compound & space group & case & functional & remark & result \\
\hline
Mg2PdSn2 intermetallic & C2/m, #12 & - & DFT (r2SCAN) & - & real part of the relative permittivity at 633 nm 2.6; optical dielectric constant (imaginary part, 633 nm) 27 \\
Ba5Si3F & I4/mcm, #140 & - & hybrid DFT (HSE06) & - & computed electronic band gap 0.0 eV \\
SrGeO3 & P212121, #19 & - & DFT (r2SCAN) & - & electron effective mass for density of states calculations 0.42 mₑ; Nc at 300 K 6.8e+18 cm^-3; gap to the next-higher conduction band 1.06 eV; effective mass (holes) 4.7 mₑ; density-of-states mass md* for holes 9.6 mₑ; effective valence band density of states (300 K) 7.5e+20 cm^-3 \\
HfZrO4(001) [P-1] [baddeleyite (001)] grown on C(100) [Fd-3m] & - & - & r2SCAN+rVV10 with HSE06 band edges & - & valence band discontinuity ΔEv (positive if higher in HfZrO4) -3.19 eV; conduction band discontinuity ΔEc (positive if higher in HfZrO4) -3.13 eV \\
non-crystalline La20.3Nb14.1O65.6 & - & - & r2SCAN+rVV10 & a learned potential made the glass & density (d) 5.630 g/cm³; Young's modulus (Y) 72.9 GPa; average cation coordination number 6.58; average distance between bonded atoms 2.314 Å; formation energy -3.43 eV per atom \\
LaScNi2Ga2 intermetallic & P-3m1, #164 & (0001) facet, outermost layer half a layer of La, subsurface NiGa & DFT (r2SCAN) & - & out-of-plane displacement of outer lanthanum atoms (positive away from the slab centre) -0.41 Å \\
delafossite CoPdO2 & - & neutral V_O, O-rich & r2SCAN+U & - & unrelaxed E_form 4.41 eV; ΔM_tot 0.0 μ_B \\
α-Mg2V2O7 & P21/c & at 600 K & DFT (r2SCAN) & - & frequency at which the normalised accumulated lattice thermal conductivity for 100 nm crystallites reaches 50% 82 cm^-1; frequency at which the normalised accumulated lattice thermal conductivity for 100 nm crystallites reaches 90% 209 cm^-1 \\
FrSeO2Cl & P21/m & - & r2SCAN+rVV10 & - & avg. Bader charge (Fr) 0.92 e; avg. Bader charge (Se) 1.85 e; avg. Bader charge (Cl) -0.59 e; avg. Bader charge (O) -1.09 e \\
magnesium cadmium zinc oxide Mg30CdZnO32 & P4/mmm, #123 & - & DFT (r2SCAN) & - & ab-plane hole mass 1.8 mₑ \\
SrMgF4 & P21/c & - & DFT (r2SCAN) & has imaginary modes & wavenumber of the most imaginary phonon mode -13 cm^-1; high-frequency edge of the phonon DOS 566 cm^-1; frequency of the uppermost LO branch as q → 0 565 cm^-1 \\
hafnium platinum arsenide Hf3Pt3As4 & I-43d, #220 & - & DFT (r2SCAN) & - & bulk modulus B 160 GPa \\
LaAu2Al3 & C2/m & - & DFT (r2SCAN) & - & La-5d N(EF) per eV per La atom 0.67; La-4f N(EF) per eV per La atom 0.071; Au-5d N(EF) per eV per Au atom 0.069; Al-3p N(EF) per eV per Al atom 0.25 \\
Ti4SbN2S & P-6m2, #187 & neutral V_Sb, 32-atom cell, μi = μi(pure element) & PET-OMat-S (machine-learned potential) & - & E_f 1.0 eV \\
calcium magnesium selenide CaMg7Se8 & F-43m, #216 & - & PET-OMAD-S (machine-learned potential) & - & ΔHf -1.3 eV per atom \\
SrSnO3 & Cmcm & interstitial O & r2SCAN with HSE06 band edges & further charges may be stable & FWHM at 300 K of the luminescence from electron capture by a centre of charge +1 0.59 eV \\